DFT results

Task: estimate the r²SCAN+rVV10 result for a rock-salt LaBi(100)/rock-salt MgO(100) junction.
Answer: shortest film–substrate distance 3.11 Å and potential step due to the interface dipole 0.868 eV

Q: What does r²SCAN+rVV10 give for a tetragonal Hf<sub>5</sub>Te<sub>4</sub>(100)/monoclinic HfSe<sub>3</sub>(001) junction?
A: The shortest film–substrate distance is 2.64 Å and the potential step due to the interface dipole is -1.67 eV.

Q: What does r²SCAN+rVV10 give for a cubic ZrN(100)/trigonal SnSe<sub>2</sub>(0001) junction?
A: The shortest film–substrate distance is 2.70 Å and the potential step due to the interface dipole is -3.11 eV.

Q: What does r²SCAN+rVV10 give for Fm-3m ZrN(100) on F-43m CdTe(100)?
A: The shortest film–substrate distance is 2.87 Å and the potential step due to the interface dipole is -1.88 eV.

Task: estimate the r²SCAN+rVV10 result for a perovskite Ti<sub>3</sub>AlC(100)/cubic ZnGa<sub>2</sub>O<sub>4</sub>(100) junction.
Answer: shortest film–substrate distance 2.06 Å and potential step due to the interface dipole -0.18 eV

Q: What does r²SCAN+rVV10 give for a cubic ZnGa<sub>2</sub>O<sub>4</sub>(100)/tetragonal Cu<sub>2</sub>ZnSiTe<sub>4</sub>(001) junction?
A: The shortest film–substrate distance is 1.89 Å and the potential step due to the interface dipole is 1.13 eV.

Q: What does r²SCAN+rVV10 give for P4/mmm TiAl(110) on F-43m TiPtGe(110)?
A: The shortest film–substrate distance is 2.45 Å and the potential step due to the interface dipole is -0.0965 eV.

Task: estimate the r²SCAN+rVV10 result for a TaN(10-11) (P-62m)/orthorhombic KO(111) junction.
Answer: shortest film–substrate distance 1.92 Å and potential step due to the interface dipole 2.41 eV

Task: estimate the r²SCAN+rVV10 result for a cubic RuAl(110)/spinel Mg<sub>2</sub>GeO<sub>4</sub>(110) junction.
Answer: shortest film–substrate distance 2.04 Å and potential step due to the interface dipole -0.153 eV

Task: estimate the r²SCAN+rVV10 result for Ccce AuSn4(010) on P-3m1 La2O3(0001), fit 2.
Answer: shortest film–substrate distance 2.22 Å and potential step due to the interface dipole 1.17 eV

Task: estimate the r²SCAN+rVV10 result for a cubic TiN(100)/orthorhombic BaMgF<sub>4</sub>(010) junction.
Answer: shortest film–substrate distance 2.20 Å and potential step due to the interface dipole 0.89 eV

Q: What does r²SCAN+rVV10 give for Pm-3m Cu3Au(100) on P3121 Se(10-10)?
A: The shortest film–substrate distance is 2.32 Å and the potential step due to the interface dipole is -0.32 eV.

Task: estimate the r²SCAN+rVV10 result for a CsCl-type ThTe(110)/β-Mg<sub>2</sub>V<sub>2</sub>O<sub>7</sub>(001) junction.
Answer: shortest film–substrate distance 2.07 Å and potential step due to the interface dipole -1.68 eV

Task: estimate the r²SCAN+rVV10 result for P63/mmc La(0001) on Cmc21 Mg2PN3(100).
Answer: shortest film–substrate distance 2.47 Å and potential step due to the interface dipole 1.48 eV

Q: What does r²SCAN+rVV10 give for a hexagonal V<sub>2</sub>AlC(0001)/rhombohedral KPrTe<sub>2</sub>(10-14) junction?
A: The shortest film–substrate distance is 2.68 Å and the potential step due to the interface dipole is 1.76 eV.

Task: estimate the r²SCAN+rVV10 result for a cubic ScPt<sub>3</sub>(100)/tetragonal BaO<sub>2</sub>(001) junction.
Answer: shortest film–substrate distance 2.02 Å and potential step due to the interface dipole 3.11 eV

Task: estimate the r²SCAN+rVV10 result for an orthorhombic W<sub>2</sub>C(010)/orthorhombic SnS(100) junction.
Answer: shortest film–substrate distance 2.30 Å

Task: estimate the r²SCAN+rVV10 result for a zinc-blende AlSb(110)/cubic Ca<sub>3</sub>BiN(110) junction.
Answer: shortest film–substrate distance 3.00 Å

Task: estimate the r²SCAN+rVV10 result for a cubic NiAl(110)/rhombohedral CuGaO<sub>2</sub>(01-12) junction.
Answer: shortest film–substrate distance 1.89 Å and potential step due to the interface dipole 0.58 eV

Task: estimate the r²SCAN+rVV10 result for a fcc Al(111)/orthorhombic MgTi<sub>2</sub>O<sub>5</sub>(001) junction.
Answer: shortest film–substrate distance 1.81 Å and potential step due to the interface dipole -0.0447 eV

Task: estimate the r²SCAN+rVV10 result for Cmc21 Si2N2O(100) on P42/mnm Bi2MgO6(101).
Answer: shortest film–substrate distance 1.61 Å

Task: estimate the r²SCAN+rVV10 result for Fm-3m LaSb(100) on Fm-3m LiBr(110).
Answer: shortest film–substrate distance 2.86 Å and potential step due to the interface dipole 0.308 eV

Q: What does r²SCAN+rVV10 give for a tetragonal Hf<sub>2</sub>Si(211)/cubic BeS(110) junction?
A: The shortest film–substrate distance is 2.22 Å and the potential step due to the interface dipole is -0.154 eV.

Task: estimate the r²SCAN+rVV10 result for a cubic Fe<sub>4</sub>N(100)/tetragonal NbAs(001) junction.
Answer: shortest film–substrate distance 2.50 Å

Task: estimate the r²SCAN+rVV10 result for a cubic ZrMo<sub>2</sub>(100)/tetragonal TaAs(001) junction.
Answer: shortest film–substrate distance 2.55 Å

Q: What does r²SCAN+rVV10 give for LaCd(110)/LaCrO3(100)?
A: The shortest film–substrate distance is 2.42 Å and the potential step due to the interface dipole is 0.29 eV.

Task: estimate the r²SCAN+rVV10 result for a fcc Cu(110)/cubic GaSb(110) junction.
Answer: shortest film–substrate distance 2.45 Å and potential step due to the interface dipole 0.25 eV

Q: What does r²SCAN+rVV10 give for a tetragonal Ti<sub>4</sub>O<sub>5</sub>(001)/tetragonal NbP(001) junction?
A: The shortest film–substrate distance is 2.31 Å.

Q: What does r²SCAN+rVV10 give for a hexagonal Pt<sub>2</sub>Ge(11-21)/cubic ScPtSb(110) junction?
A: The shortest film–substrate distance is 2.56 Å and the potential step due to the interface dipole is 1.12 eV.

Task: estimate the r²SCAN+rVV10 result for SrAg5(10-10)/BaNiO3(10-10).
Answer: shortest film–substrate distance 2.44 Å and potential step due to the interface dipole 0.441 eV

Q: What does r²SCAN+rVV10 give for a cubic MgPd(100)/trigonal BaMg<sub>2</sub>Bi<sub>2</sub>(10-11) junction?
A: The shortest film–substrate distance is 2.50 Å and the potential step due to the interface dipole is 1.35 eV.

Task: estimate the r²SCAN+rVV10 result for an orthorhombic Cu<sub>2</sub>SnTe<sub>3</sub>(101)/trigonal Rb<sub>2</sub>PtC<sub>2</sub>(10-10) junction.
Answer: shortest film–substrate distance 2.70 Å and potential step due to the interface dipole 2.53 eV